First-principles data

Crystal & Space group & Functional & Product of resistivity and electron mean free path along the least favourable axis [×10⁻¹⁶ Ω m²] \\
\hline
triclinic AgCu2IrCl8 & P-1 & r2SCAN+U & 128 \\